Computed values

HSEsol run on orthorhombic Sn₃VO₈ (Immm, No. 71) (remark: doubtful: the cell and its end members may not have kept one structure) finished: enthalpy of mixing ΔH_mix from the P42/mnm end members SnO₂ and VO₂ = 11.82 meV per atom